Calculated properties

r2SCAN+rVV10 gives orthorhombic V6Si5(010) on top of tetragonal Na2HgO2(001) a d_min (film–substrate) of 1.66 Å and an interfacial dipole energy of 0.66 eV. r2SCAN+rVV10 predicts that cubic Cr(110) on top of cubic IrP3(110) has a d_min (film–substrate) of 2.22 Å and an interfacial dipole energy of 0.85 eV.